Calculated properties

1. GaRu4Hf3 [R-3m, #166]: DFT (r2SCAN) Hf–Ru nearest-neighbor distance 2.66 Å, Ru–Ga nearest-neighbor distance 2.72 Å
2. PdCa3Ba [Pm-3m, #221]: DFT (r2SCAN) Ca–Pd nearest-neighbor distance 2.90 Å, Ba–Ca nearest-neighbor distance 4.10 Å
3. Y2Ga [Pnma]: DFT (r2SCAN) Y–Ga nearest-neighbor distance 2.93 Å
4. TiHf4Sc [C2, #5]: DFT (r2SCAN) Hf–Ti nearest-neighbor distance 3.06 Å, Hf–Hf nearest-neighbor distance 3.07 Å, Sc–Ti nearest-neighbor distance 3.10 Å
5. NpAlBa2S6 [Fm-3m, #225]: DFT (r2SCAN) Al–S nearest-neighbor distance 2.39 Å, Np–S nearest-neighbor distance 2.57 Å, Ba–S nearest-neighbor distance 3.51 Å
6. NaMoSi2O6 [C2/c]: r²SCAN+U Si–O nearest-neighbor distance 1.58 Å, Mo–O nearest-neighbor distance 2.08 Å, Na–O nearest-neighbor distance 2.26 Å
7. ErAs [Fm-3m]: DFT (r2SCAN) Er–As nearest-neighbor distance 2.87 Å
8. Mg3PbCs4F12 [R-3m, #166]: DFT (r2SCAN) Mg–F nearest-neighbor distance 1.95 Å, Pb–F nearest-neighbor distance 2.44 Å, Cs–F nearest-neighbor distance 3.11 Å